DFT results

compound  space group  functional  result
monoclinic Y₂Ti₄O₁₁  C2/c  r²SCAN  mean on site force constant (Y) 186 N/m; mean on site force constant (Ti) 399 N/m; mean on site force constant (O) 216 N/m
monoclinic AgCrTeO₆  Cc  r²SCAN  mean on site force constant (Ag) 131 N/m; mean on site force constant (Cr) 411 N/m; mean on site force constant (Te) 632 N/m; mean on site force constant (O) 224 N/m
rhombohedral AgCrTe₂  R3m  r²SCAN+rVV10  mean on site force constant (Ag) 48 N/m; mean on site force constant (Cr) 128 N/m; mean on site force constant (Te) 112 N/m
Sc3Al5O12  Ia-3d  r²SCAN  mean on site force constant (Sc) 198 N/m; mean on site force constant (Al) 424 N/m; mean on site force constant (O) 272 N/m
orthorhombic zinc chromate(VI)  Cmcm  r²SCAN  mean on site force constant (Zn) 123 N/m; mean on site force constant (Cr) 974 N/m; mean on site force constant (O) 268 N/m
monoclinic YCl₄  C2/m  r²SCAN+rVV10  mean on site force constant (Y) 171 N/m; mean on site force constant (Cl) 81 N/m
Ca3Sc2Ge3O12  Ia-3d  r²SCAN  mean on site force constant (Ca) 125 N/m; mean on site force constant (Sc) 272 N/m; mean on site force constant (Ge) 568 N/m; mean on site force constant (O) 234 N/m
Ca5As4P4  C2/m  r²SCAN  mean on site force constant (Ca) 74 N/m; mean on site force constant (As) 120 N/m; mean on site force constant (P) 175 N/m